Simulation summary

Q: What does DFT-r2SCAN give for the hexagonal TmPtP(0001) surface (space group P-6m2, hexagonal) (terminated by a half-occupied layer of Tm over PtP)?
A: The E_surf is 1.71 J/m2.

Q: What does DFT-r2SCAN give for the hexagonal Cu2HfSn(20-23) surface (space group P63/mmc, hexagonal)?
A: The E_surf is 1.53 J/m2.

Task: estimate the DFT-r2SCAN result for the (113) surface of MgZnS2 (space group P-4m2).
Answer: E_surf 0.78 J/m2

Task: estimate the DFT-r2SCAN result for the orthorhombic Mg2ZnSeS2(010) surface (space group Cmc21, orthorhombic).
Answer: E_surf 0.54 J/m2